Simulation summary

At the r2SCAN meta-GGA level, Nb₃AuGa₂ (Cmmm) shows an energy above hull (E_hull) of 85 meV atom⁻¹, an E_coh of 5.03 eV per atom, a N(EF) of 0.39 per eV per atom, a bare Sommerfeld coefficient of 5.46 mJ/(mol K²), a ρ of 10.18 g/cm^3 and a SOC-corrected formation energy of -0.309 eV per atom.

At the r2SCAN meta-GGA level, BaAu₂In₂ (Pnma) shows an energy above hull (E_hull) of 0.0 meV atom⁻¹, an E_coh of 3.39 eV per atom, a N(EF) of 0.55 per eV per atom, a bare Sommerfeld coefficient of 6.50 mJ/(mol K²), a ρ of 9.63 g/cm^3 and a SOC-corrected formation energy of -0.667 eV per atom.

According to r2SCAN meta-GGA, PdAu₂Sb₄ (C2/m) has an energy above hull (E_hull) of 34 meV atom⁻¹, an E_coh of 3.16 eV per atom, a N(EF) of 0.48 per eV per atom, a bare Sommerfeld coefficient of 7.91 mJ/(mol K²), a ρ of 9.90 g/cm^3 and a SOC-corrected formation energy of -0.150 eV per atom.

At the r2SCAN meta-GGA level, V₄Rh₄Pd₅ (I4/m) shows an energy above hull (E_hull) of 93 meV atom⁻¹, an E_coh of 4.96 eV per atom, a N(EF) of 0.77 per eV per atom, a bare Sommerfeld coefficient of 23.5 mJ/(mol K²) and a ρ of 10.42 g/cm^3.

According to r2SCAN meta-GGA, Ni₇Sn₃ (C2/m) has an energy above hull (E_hull) of 77 meV atom⁻¹, an E_coh of 4.32 eV per atom, a N(EF) of 0.52 per eV per atom, a bare Sommerfeld coefficient of 12.3 mJ/(mol K²), a ρ of 9.67 g/cm^3 and a SOC-corrected formation energy of -0.083 eV per atom.

At the r2SCAN meta-GGA level, Mn₂Pd₉In (P4/mmm) shows an energy above hull (E_hull) of 13 meV atom⁻¹, an E_coh of 4.21 eV per atom, a N(EF) of 0.73 per eV per atom, a bare Sommerfeld coefficient of 20.6 mJ/(mol K²) and a ρ of 10.76 g/cm^3.

According to r2SCAN meta-GGA, CaCu₄Zn₈ (I4/mmm) has an energy above hull (E_hull) of 12 meV atom⁻¹, an E_coh of 2.44 eV per atom, a N(EF) of 0.34 per eV per atom, a bare Sommerfeld coefficient of 10.4 mJ/(mol K²) and a ρ of 7.27 g/cm^3.

At the r2SCAN meta-GGA level, Zn₃Ga₂Al₂ (P1̄) shows an energy above hull (E_hull) of 94 meV atom⁻¹, an E_coh of 2.37 eV per atom, a N(EF) of 0.32 per eV per atom, a bare Sommerfeld coefficient of 5.25 mJ/(mol K²) and a ρ of 5.47 g/cm^3.

According to r2SCAN meta-GGA, Ba2Mg3Pt2 (C2/m) has an energy above hull (E_hull) of 43 meV atom⁻¹, an E_coh of 3.57 eV per atom, a N(EF) of 0.45 per eV per atom, a bare Sommerfeld coefficient of 7.42 mJ/(mol K²), a ρ of 6.58 g/cm^3 and a SOC-corrected formation energy of -0.606 eV per atom.

At the r2SCAN meta-GGA level, Ba₂RuN₃ (Cmce) shows an energy above hull (E_hull) of 72 meV atom⁻¹, an E_coh of 4.65 eV per atom, a N(EF) of 0.45 per eV per atom, a bare Sommerfeld coefficient of 6.30 mJ/(mol K²) and a ρ of 6.10 g/cm^3.

At the r2SCAN meta-GGA level, Ca₂GaSn₂ (P4/mbm) shows an energy above hull (E_hull) of 138 meV atom⁻¹, an E_coh of 3.22 eV per atom, a N(EF) of 0.43 per eV per atom, a bare Sommerfeld coefficient of 5.15 mJ/(mol K²), a ρ of 4.73 g/cm^3 and a SOC-corrected formation energy of -0.520 eV per atom.

At the r2SCAN meta-GGA level, La₂Ag₄GaAl₃ (P4̄m2) shows an energy above hull (E_hull) of 62 meV atom⁻¹, an E_coh of 3.67 eV per atom, a N(EF) of 0.62 per eV per atom, a bare Sommerfeld coefficient of 14.5 mJ/(mol K²) and a ρ of 6.70 g/cm^3.